CaC2 (calcium acetylide) [I4/mmm, tetragonal] | SCAN | unit-cell volume (6 atoms): 95.08 Å³
Hf2Ti2Ge3 [C2/m] | r2SCAN meta-GGA | unit-cell volume: 247.5 Å³ | number of atoms in the cell: 14
cubic rubidium sulphide | PET-OMat-S (machine-learned potential) | unit-cell volume: 481.0 Å³ | number of formula units Z: 4
Cu1 Er1 O3 [R-3c, rhombohedral] | r2SCAN meta-GGA (remark: not the ground state) | unit-cell volume (hexagonal axes, Z = 6): 316.0 Å³